r²SCAN+U run on magnesium ferrite (space group R3m) finished: mass per unit volume = 4.45 g/cm^3, energy relative to competing phases = 26 meV atom⁻¹ [measured: MgFe2O4 (Fd-3m): density 4.506 g/cm³]
r²SCAN run on Cu1 P1 S4 Sr1 (space group Cc) finished: mass per unit volume = 3.30 g/cm^3, cohesion energy = 3.98 eV/atom
r²SCAN+rVV10 run on Li2 Sn1 Te2 (space group P-3m1) finished: mass per unit volume = 4.80 g/cm^3, cohesion energy = 3.11 eV/atom
r²SCAN run on Ca1 Cd2 Pt1 (space group Cmcm) finished: mass per unit volume = 8.59 g/cm^3, energy relative to competing phases = -23 meV atom⁻¹, cohesion energy = 3.10 eV/atom, DOS at the Fermi level = 0.48 per eV per atom
r²SCAN run on Mn4 O5 (space group P21/m) finished: mass per unit volume = 4.93 g/cm^3, cohesion energy = 5.02 eV/atom
GGA-PBEsol run on Be1 Hf2 Si1 (space group Amm2) finished: mass per unit volume = 10.24 g/cm^3, DOS at the Fermi level = 0.52 per eV per atom
GGA-PBE run on fcc uranium metal, no spin finished: mass per unit volume = 18.22 g/cm^3, cohesion energy = 5.88 eV/atom, DOS at the Fermi level = 5.099 per eV per atom [measured: U (Cmcm): cohesive energy 536 kJ/mol (0 K); U (orthorhombic, Cmcm): density 19 g/cm³ (293 K)]
r²SCAN run on scheelite-type AgTcO4 (space group I41/a) finished: mass per unit volume = 5.52 g/cm^3, energy relative to competing phases = -154 meV atom⁻¹, cohesion energy = 4.64 eV/atom
r²SCAN+rVV10 run on Br1 Ca1 Fe1 O2 (space group P4mm) finished: mass per unit volume = 4.06 g/cm^3, energy relative to competing phases = 103 meV atom⁻¹, cohesion energy = 5.00 eV/atom
r²SCAN+D4 run on As1 O4 Sb1 (space group P21/m) finished: mass per unit volume = 4.88 g/cm^3, energy relative to competing phases = 26 meV atom⁻¹
r²SCAN run on Mo6SiP8 (space group P31m) finished: mass per unit volume = 6.05 g/cm^3, cohesion energy = 4.94 eV/atom, DOS at the Fermi level = 0.126 per eV per atom
r²SCAN run on Cd1 Ni4 Sc5 (space group P4/mmm) finished: mass per unit volume = 5.65 g/cm^3, energy relative to competing phases = 3 meV atom⁻¹, cohesion energy = 4.42 eV/atom, DOS at the Fermi level = 0.68 per eV per atom
r²SCAN run on B2 Mn2 Y1 (space group I4/mmm), no spin finished: mass per unit volume = 6.14 g/cm^3, cohesion energy = 4.78 eV/atom, DOS at the Fermi level = 1.068 per eV per atom
r²SCAN run on Co4 Mn1 Pr1 (space group P63/mmc) finished: mass per unit volume = 7.98 g/cm^3, DOS at the Fermi level = 0.54 per eV per atom
GGA-PBE run on Mo1 Sn1 V2 Zr2 (space group Cmcm) finished: mass per unit volume = 7.54 g/cm^3, energy relative to competing phases = 110 meV atom⁻¹, cohesion energy = 5.63 eV/atom, DOS at the Fermi level = 1.35 per eV per atom
r²SCAN run on Sr2CuWO6 (space group I4/m) finished: mass per unit volume = 6.94 g/cm^3, energy relative to competing phases = 15 meV atom⁻¹, cohesion energy = 5.76 eV/atom
r²SCAN+rVV10 run on Bi4 Cd1 Cs2 Zn3 (space group Ibam) finished: mass per unit volume = 7.23 g/cm^3, cohesion energy = 2.06 eV/atom, DOS at the Fermi level = 0.20 per eV per atom
r²SCAN+rVV10 run on Cs3 Sb7 (space group R-3) finished: mass per unit volume = 4.73 g/cm^3, energy relative to competing phases = 47 meV atom⁻¹, cohesion energy = 2.55 eV/atom
r²SCAN+rVV10 run on BaMn2O3 (space group Immm) finished: mass per unit volume = 5.93 g/cm^3, cohesion energy = 5.25 eV/atom
r²SCAN run on Ni1 Sn1 Y6 Zn1 (space group Immm) finished: mass per unit volume = 5.37 g/cm^3, energy relative to competing phases = 32 meV atom⁻¹, cohesion energy = 4.19 eV/atom, DOS at the Fermi level = 0.63 per eV per atom
r²SCAN run on Co1 K1 Mo2 O8 (space group P-3m1) finished: mass per unit volume = 3.74 g/cm^3, cohesion energy = 5.26 eV/atom
r²SCAN run on Gd2 Lu1 Ni3 Pb3 (space group Amm2) finished: mass per unit volume = 11.46 g/cm^3, energy relative to competing phases = 48 meV atom⁻¹, cohesion energy = 4.31 eV/atom, DOS at the Fermi level = 0.44 per eV per atom
r²SCAN+U run on beta-cobalt pyroarsenate finished: mass per unit volume = 4.80 g/cm^3
r²SCAN run on Gd1 Ge2 Pt1 (space group Immm) finished: mass per unit volume = 10.57 g/cm^3, cohesion energy = 5.29 eV/atom, DOS at the Fermi level = 0.27 per eV per atom
r²SCAN+rVV10 run on Ag1 K5 P2 (space group R-3m) finished: mass per unit volume = 2.55 g/cm^3, energy relative to competing phases = 4 meV atom⁻¹, cohesion energy = 2.25 eV/atom
r²SCAN+rVV10 run on SnCl2 (space group Pmn21) finished: mass per unit volume = 4.06 g/cm^3, energy relative to competing phases = 26 meV atom⁻¹, cohesion energy = 3.22 eV/atom [measured: SnCl2 (Pnma): density 3.9 g/cm³ (298 K), cohesive energy 870.6 kJ/mol, or 3.008 eV per atom (standard enthalpy of atomisation at 298 K)]
r²SCAN+rVV10 run on Ba2 Bi2 Sb1 (space group Immm) finished: mass per unit volume = 7.18 g/cm^3, energy relative to competing phases = 39 meV atom⁻¹, cohesion energy = 3.42 eV/atom, DOS at the Fermi level = 0.44 per eV per atom
rev-vdW-DF2 run on Li1 N2 Pa1 (space group R-3m) finished: mass per unit volume = 8.81 g/cm^3
r²SCAN+rVV10 run on Rb2TlAgCl6 (space group Fm-3m) finished: mass per unit volume = 4.07 g/cm^3, energy relative to competing phases = 10 meV atom⁻¹, cohesion energy = 3.00 eV/atom, DOS at the Fermi level = 0.03 per eV per atom
GGA-PBEsol run on Cs2 O3 Te1 W1 (space group C2/m) finished: mass per unit volume = 5.02 g/cm^3
GGA-PBE run on Au1 Zn1 (space group P63/mmc) finished: mass per unit volume = 11.66 g/cm^3, energy relative to competing phases = 140 meV atom⁻¹, cohesion energy = 2.16 eV/atom, DOS at the Fermi level = 0.29 per eV per atom
GGA-PBE run on S1 Sc1 Se1 Y1 (space group R3m) finished: mass per unit volume = 4.87 g/cm^3, energy relative to competing phases = 1 meV atom⁻¹, cohesion energy = 5.33 eV/atom, DOS at the Fermi level = 0.43 per eV per atom